Computed values

Task: estimate the HSE06 result for interstitial O (O_i) in LuBiO3 in Pnma (remark: further charges may be stable).
Answer: transition level (0/2-) above Ev 1.01 eV and transition level (0/2-) below Ec 2.95 eV

Task: estimate the r2SCAN with HSE06 band edges result for a Mg dopant on an Al site (MgAl) in GaAlO3 in R32.
Answer: no. of unpaired electrons for defect charge +1 0.00, no. of unpaired electrons for defect charge 0 1 and no. of unpaired electrons for defect charge -1 0.00

Task: estimate the r2SCAN and r2SCAN+rVV10 result for potassium disulfide in P-62m (remark: signs depend on the cell's orientation).
Answer: electronic part of the linear electro-optic coefficient r11 0.06 pm/V

Task: estimate the r2SCAN+U+rVV10 result for Ni(PF6)2 in P-1.
Answer: in-plane hole effective mass 12 m0, effective hole mass for density of states calculations 13 m0, Nv at 300 K 1.1e+21 per cm³, spacing between the uppermost valence band and the next one of like spin 0.09 eV and absolute VBM↑–VBM↓ separation 0.14 eV